1. RhSb2 (P21/c): PBEsol+DMFT Sommerfeld coefficient γ 0.267 mJ/(mol K²)
2. Fe₇Ni (No. 139): DFT-r2SCAN energy above the convex hull 1 meV per atom, cohesive energy 4.71 eV per atom, electronic density of states at the Fermi level N(E_F) 0.35 per eV per atom, Sommerfeld constant without mass enhancement 6.48 mJ/(mol K²), calculated density 8.03 g cm⁻³
3. Pd7Cu4Ag (C2/m): DFT-r2SCAN energy above the convex hull 32 meV per atom, cohesive energy 3.99 eV per atom, electronic density of states at the Fermi level N(E_F) 0.71 per eV per atom, Sommerfeld constant without mass enhancement 20.2 mJ/(mol K²), calculated density 10.89 g cm⁻³
4. Y₄MnZn (No. 2): DFT-r2SCAN energy above the convex hull 87 meV per atom, cohesive energy 3.60 eV per atom, electronic density of states at the Fermi level N(E_F) 0.79 per eV per atom, Sommerfeld constant without mass enhancement 11.16 mJ/(mol K²), calculated density 4.93 g cm⁻³